r²SCAN run on Sr6CaZr(BO3)6 in R-3 finished: rms displacement at 298 K (Sr, c) = 0.090 Å, rms displacement at 298 K (Sr, perpendicular to c) = 0.093 Å, rms displacement at 298 K (Ca, c) = 0.080 Å, rms displacement at 298 K (Ca, perpendicular to c) = 0.084 Å, rms displacement at 298 K (Zr, c) = 0.064 Å, rms displacement at 298 K (Zr, perpendicular to c) = 0.071 Å
r²SCAN run on Zn2(BO3)(OH) in P21 finished: rms displacement at 298 K (Zn, a) = 0.115 Å, rms displacement at 298 K (Zn, b) = 0.094 Å, rms displacement at 298 K (Zn, c) = 0.120 Å, rms displacement at 298 K (H, a) = 0.165 Å, rms displacement at 298 K (H, b) = 0.184 Å, rms displacement at 298 K (H, c) = 0.171 Å
r²SCAN run on Na5OsO6 in C2/m finished: rms displacement at 298 K (Na, a) = 0.131 Å, rms displacement at 298 K (Na, b) = 0.100 Å, rms displacement at 298 K (Na, c) = 0.130 Å, rms displacement at 298 K (Os, a) = 0.065 Å, rms displacement at 298 K (Os, b) = 0.063 Å, rms displacement at 298 K (Os, c) = 0.066 Å
r²SCAN run on monoclinic NiP2 in C2/c finished: rms displacement at 298 K (Ni, a) = 0.086 Å, rms displacement at 298 K (Ni, b) = 0.059 Å, rms displacement at 298 K (Ni, c) = 0.058 Å, rms displacement at 298 K (P, a) = 0.079 Å, rms displacement at 298 K (P, b) = 0.061 Å, rms displacement at 298 K (P, c) = 0.060 Å
r2SCAN+U run on Ba2NbVO6 in I4/mmm finished: rms displacement at 298 K (O, c) = 0.077 Å, rms displacement at 298 K (O, perpendicular to c) = 0.077 Å
r2SCAN+U run on Sr3CoInO6 in R-3c finished: rms displacement at 298 K (O, c) = 0.072 Å, rms displacement at 298 K (O, perpendicular to c) = 0.078 Å
r²SCAN run on Gd2W2O9 in P21/c finished: rms displacement at 298 K (Gd, a) = 0.075 Å, rms displacement at 298 K (Gd, b) = 0.074 Å, rms displacement at 298 K (Gd, c) = 0.076 Å, rms displacement at 298 K (W, a) = 0.056 Å, rms displacement at 298 K (W, b) = 0.061 Å, rms displacement at 298 K (W, c) = 0.063 Å
r²SCAN run on Ca2(O2)F2 in C2/m finished: rms displacement at 298 K (Ca, a) = 0.078 Å, rms displacement at 298 K (Ca, b) = 0.080 Å, rms displacement at 298 K (Ca, c) = 0.079 Å, rms displacement at 298 K (O, a) = 0.087 Å, rms displacement at 298 K (O, b) = 0.095 Å, rms displacement at 298 K (O, c) = 0.089 Å
r2SCAN+U run on FeScF6 in R-3 finished: rms displacement at 298 K (Fe, c) = 0.076 Å, rms displacement at 298 K (Fe, perpendicular to c) = 0.079 Å, rms displacement at 298 K (Sc, c) = 0.077 Å, rms displacement at 298 K (Sc, perpendicular to c) = 0.080 Å, rms displacement at 298 K (F, c) = 0.124 Å, rms displacement at 298 K (F, perpendicular to c) = 0.119 Å
r2SCAN+rVV10 run on Ag2CdSiSe3S in Cm finished: rms displacement at 298 K (Si, a) = 0.115 Å, rms displacement at 298 K (Si, b) = 0.108 Å, rms displacement at 298 K (Si, c) = 0.119 Å, rms displacement at 298 K (Se, a) = 0.173 Å, rms displacement at 298 K (Se, b) = 0.154 Å, rms displacement at 298 K (Se, c) = 0.157 Å
r²SCAN run on CuZnRhO4 in Imma finished: rms displacement at 298 K (Cu, a) = 0.062 Å, rms displacement at 298 K (Cu, b) = 0.066 Å, rms displacement at 298 K (Cu, c) = 0.065 Å, rms displacement at 298 K (Zn, a) = 0.075 Å, rms displacement at 298 K (Zn, b) = 0.075 Å, rms displacement at 298 K (Zn, c) = 0.076 Å
r2SCAN+rVV10 run on In2SnSe in I-42d finished: rms displacement at 298 K (In, c) = 0.143 Å, rms displacement at 298 K (In, perpendicular to c) = 0.140 Å, rms displacement at 298 K (Sn, c) = 0.139 Å, rms displacement at 298 K (Sn, perpendicular to c) = 0.134 Å, rms displacement at 298 K (Se, c) = 0.123 Å, rms displacement at 298 K (Se, perpendicular to c) = 0.122 Å